{"formula": "bixbyite In2O3", "case": "fluorine-tin pair (F_O–Sn_In)", "xc": "DFT-HSE06", "net magnetic moment of the defect with charge +2 [Bohr magnetons]": 0}